HfTaS2Se2 in Cm, sheet, 2 layers
functional: r2SCAN+D3(BJ)
work function: 5.32 eV

Hf3Pd2NiGaAl2 in Amm2, (010) surface, 18.2 Å film
functional: r2SCAN+rVV10
work function: 4.19 eV

C3Ga2Zr5 (01-12) in R-3m, terminated by Ga over Zr, Zr, C and ZrC
functional: r²SCAN
work function: 3.36 eV

Co2Sc3Si3 (001) in Cmcm, terminated by ScSi over Sc
functional: r²SCAN
work function: 3.53 eV

N5Zr4 (001) in C2/m, film 6.8 angstroms in thickness
functional: HSE06
work function: 3.59 eV

Fe3Ge (112) in I4/mmm
functional: r2SCAN+rVV10
work function: 4.74 eV

Heusler alloy GeRu2Ti (110), terminated by GeRu2Ti over GeRu2Ti
functional: r²SCAN
work function: 4.36 eV

Ni2CuIn2 in P-3m1, (10-10) surface, 3.6 Å film
functional: PBEsol
work function: 4.16 eV

Ag8Sn (001) in I4/mmm, film 8.1 angstroms in thickness
functional: r²SCAN
remark: doubtful
work function: 4.35 eV

Zr2Ti2C3 in C2/m, (101) surface
functional: r²SCAN
work function: 3.47 eV

Ti6GeN in R-3m, (05-54) surface
functional: r²SCAN
work function: 3.45 eV

Ba4Tb8Rh12Ir11 in P2/m, (001) surface
functional: r²SCAN
work function: 2.00 eV

B3TaTi (001) in Cmcm, film 10.7 angstroms in thickness
functional: optB88-vdW
work function: 4.30 eV

ordered Ba0.25Sr0.75AgBi (01-14) in P-3m1
functional: r2SCAN+rVV10
work function: 3.52 eV

ordered Ga0.7Al0.3 (100) in C2/m, film 7.4 angstroms in thickness
functional: HSE06
work function: 4.19 eV

ordered Ba0.25Sr0.75Cu (0001) in P3m1, terminated by Sr over 2 Cu, Sr and Sr
functional: r2SCAN+rVV10
work function: 2.81 eV

Heusler Ag2GdIn (110), terminated by Ag2GdIn over Ag2GdIn
functional: r²SCAN
work function: 3.75 eV

Ge2Ir2La (001) in P4/nmm, terminated by Ge over 2 Ir
functional: r²SCAN
work function: 5.01 eV

ScHfSn, (100) film, about 8 Å thick ({110} on the underlying tetragonal axes), with Zr for the outermost Sc
functional: r²SCAN
work function: 3.93 eV

Bi2La4Sn (001) in I-42d, terminated by half a layer of La over 2 Bi
functional: r2SCAN+rVV10
work function: 3.24 eV

HfIn (02-21) in R-3m
functional: r²SCAN
work function: 4.02 eV

BNi (100) in Pnma, spin-restricted
functional: r²SCAN
work function: 5.00 eV

AlGaLaZn2 (011) in Imm2, terminated by half a layer of La over Al
functional: r²SCAN
work function: 3.11 eV

hexagonal B2Re (21-30) in P63/mmc
functional: r²SCAN
work function: 4.84 eV

Co3IrRu, (010) surface slab, ≈7-Å-thick layer with the outermost Co substituted by Rh, indices in the ordered crystal's lattice basis
functional: r²SCAN
remark: doubtful
work function: 5.06 eV

Al2Co2NiPt (110) in P4mm, film 7.9 angstroms in thickness
functional: r²SCAN
work function: 4.96 eV

AlGe3Hf2 (100) in Amm2, terminated by HfAlGe over HfGe2
functional: r²SCAN
work function: 4.27 eV

Ni3Sn4 (001) in C2/m, terminated by Ni over Sn
functional: r²SCAN
work function: 4.37 eV

CuAl2-type BFe2 (100), terminated by Fe over Fe
functional: r²SCAN
work function: 4.28 eV
lab value: BFe2 (I4/mcm): work function = 3.3 eV

Bi3PS3 (010) in P21/m, film 6.1 angstroms in thickness
functional: HSE06
work function: 4.76 eV

C14 Mg2Sr (10-11) in P63/mmc, terminated by Sr over Sr and 2 Mg
functional: r²SCAN
work function: 2.36 eV

HfNbCoSi2 in C2/m, (010) surface, 7.6 Å film
functional: HSE06
work function: 4.44 eV